Calculated properties

Y on Hf's site next to interstitial H in HfSiO4 (space group I41/amd) was studied in r2SCAN meta-GGA, where its metastable acceptor ionization energy (0/-) equals 5.48 eV and its metastable transition level ε(-/2-) measured from the VBM equals 2.97 eV.
The vacancy-vacancy pair (Va(S)–Va(Zn)) in zinc-blende ZnS (space group F-43m, cubic) was studied in r2SCAN meta-GGA, where its transition level ε(0/2-) measured from the VBM equals 1.85 eV.
Mg2Pb4Se5I (space group P2/m) (close pair) was studied in HSE06 hybrid DFT, where its computed widest gap in the density of states around EF equals 0.288 eV and its computed HOMO-LUMO gap equals 0.000 eV.
Mg2Sc6CO (space group Fm-3m, cubic) was studied in r2SCAN meta-GGA, where its C11 equals 130 GPa, its C12 equals 66.7 GPa and its C44 equals 77.9 GPa.